| compound | space group | case | method | result |
|---|---|---|---|---|
| CaYCuTeSe2 | Cmcm | N on Se's site, in the growth that favours it most | r2SCAN+rVV10 with HSE06 band edges | E_form (EF at midgap) 2.20 eV |
| orthorhombic Sr3Al2Ge2 | Immm | - | r2SCAN | volume-normalised absorption cross-section of a small spherical particle in water over 400–700 nm 12 μm²/μm³; volume-normalised absorption cross-section of a small spherical particle in water over 700–1350 nm 3.8 μm²/μm³ |
| rhombohedral H4PbNCl3 | R3 | applied [1-100]–[0001] shear of +1.12% | r2SCAN | minimum optical phonon frequency ω_min at the Γ point (imaginary modes negative) 59.46 cm^-1; orientationally averaged electronic relative permittivity εr,∞ 3.275; n_avg (long-wavelength limit, mean over directions) 1.810 |
| rhombohedral NiSb3(PO4)6 | R3 | - | r2SCAN+U | magnetic moment on the nickel atom 2.18 μ_B |
| orthorhombic Ti4MnGa3 | Pmm2 | - | r2SCAN | average Bader volume of Ti 12.1 Å³; average Bader volume of Mn 18.5 Å³; average Bader volume of Ga 20.0 Å³ |
| orthorhombic Y2Ir2ZnAl | Ibam | - | r2SCAN | main component Vzz of the EFG tensor at Y 2.59 ×10²¹ V/m²; quadrupole asymmetry parameter for yttrium 0.09; main component Vzz of the EFG tensor at Zn 2.14 ×10²¹ V/m²; quadrupole asymmetry parameter for zinc 0.99; magnitude of the Zn quadrupole coupling constant 6.31 MHz; highest pure quadrupole resonance frequency of zinc 1.67 MHz |
| monoclinic C14H8Cu2N14 | P21/c | - | r2SCAN+rVV10 | mean combined spin moment of each Cu atom and the polarization it induces 1 μ_B |
| trigonal PbCdZnF6 | P-31c | - | HSE06 | computed energy band gap 5.18 eV |